## titanium vanadium selenide (TiVSe₄) (space group C2/m, no. 12)
r²SCAN+rVV10 results
plasma frequency: 2.04 eV
rms Fermi velocity: 3.63 ×10⁵ m/s
resistivity times mean free path: 48.5 ×10⁻¹⁶ Ω m²
lowest plasma frequency: 0.92 eV
highest plasma frequency: 2.45 eV
resistivity times mean free path along best axis: 33.9 ×10⁻¹⁶ Ω m²

## V4Ru5Zn (space group P4/mmm)
r²SCAN results
plasma frequency: 3.76 eV
rms Fermi velocity: 3.15 ×10⁵ m/s
resistivity times mean free path: 12.7 ×10⁻¹⁶ Ω m²
lowest plasma frequency: 1.72 eV
highest plasma frequency: 4.44 eV
resistivity times mean free path along best axis: 9.07 ×10⁻¹⁶ Ω m²